DFT results

At the DFT-HSE06 level, Ag2CuFeF7 in C2/c shows a computed least direct gap of 3.11 eV.

According to DFT-r2SCAN, RbPuMo2O8 in P-3m1 has a computed least direct gap of 0.78 eV and a computed band gap with spin-orbit coupling of 0.27 eV.

At the DFT-r2SCAN level, Rb2KTcO4 in I-4 shows a computed least direct gap of 1.39 eV.

At the DFT-r2SCAN level, Ba2Sr(PO4)2 in R-3m shows a computed least direct gap of 6.15 eV.

At the DFT-HSE06 level, Cs3Sr2PuO6 in C2/m shows a computed least direct gap of 3.15 eV.

At the DFT-HSE06 level, Tl3NbS4 in I-43m shows a computed least direct gap of 3.13 eV, a computed band gap with spin-orbit coupling of 2.60 eV and a computed least direct gap with spin-orbit coupling of 2.93 eV. Experiment gives it an optical gap of 2.5 eV (optical transmittance edge) and a band gap of 2.58 eV.

According to DFT-HSE06, Zn2SeS in P3m1 has a computed least direct gap of 2.66 eV, a computed band gap with spin-orbit coupling of 2.54 eV and a computed least direct gap with spin-orbit coupling of 2.54 eV.

At the DFT-HSE06 level, MnAl2Br2Cl6 in C2/m shows a computed least direct gap of 5.35 eV.

According to DFT-HSE06, C20H24N6NiO4 in P-1 has a computed least direct gap of 2.94 eV and a computed band gap with spin-orbit coupling of 2.91 eV.

According to DFT-HSE06, Zn(SCN)2 in C2/m has a computed least direct gap of 4.78 eV.

At the DFT-HSE06 level, Rb2CoPd2S4 in Fmmm shows a computed least direct gap of 2.06 eV.

At the DFT-HSE06 level, TlHgBrF2 in P21/m shows a computed least direct gap of 2.84 eV, a computed band gap with spin-orbit coupling of 2.54 eV and a computed least direct gap with spin-orbit coupling of 2.79 eV.

According to DFT-HSE06, Cs2NaMoBr6 in Fm-3m has a computed least direct gap of 3.10 eV.

At the DFT-HSE06 level, NiZr2S4 in Cm shows a computed least direct gap of 0.75 eV, a computed band gap with spin-orbit coupling of 0.75 eV and a computed least direct gap with spin-orbit coupling of 0.75 eV.

At the DFT-HSE06 level, Li2SrNb2O7 in I4/mmm shows a computed least direct gap of 3.47 eV and a computed band gap with spin-orbit coupling of 2.98 eV.

At the r2SCAN+rVV10 level, Tl2CaMgBr6 in R-3 shows a computed least direct gap of 4.18 eV and a computed band gap with spin-orbit coupling of 3.82 eV.

At the DFT-r2SCAN level, GaRuNbO6 in P-1 shows a computed least direct gap of 0.49 eV.

At the r2SCAN+rVV10 level, Rb3BiPu2Se6 in C2/m shows a computed least direct gap of 0.89 eV.

At the DFT-r2SCAN level, La4O3Br4 in Pmm2 shows a computed least direct gap of 1.16 eV.

At the DFT-HSE06 level, FeP4O12 in Pnma shows a computed least direct gap of 2.69 eV.

According to r2SCAN+rVV10, CdSbCl in Ima2 has a computed least direct gap of 0.57 eV and a computed band gap with spin-orbit coupling of 0.38 eV.

At the DFT-HSE06 level, MgNiVO(PO4)2 in Pnma shows a computed least direct gap of 3.65 eV.

According to DFT-HSE06, C14H26N2O10 in P1 has a computed least direct gap of 6.51 eV and a computed band gap with spin-orbit coupling of 6.49 eV.

At the DFT-r2SCAN level, RbBiTi2O6 in C2/c shows a computed least direct gap of 3.98 eV and a computed band gap with spin-orbit coupling of 3.87 eV.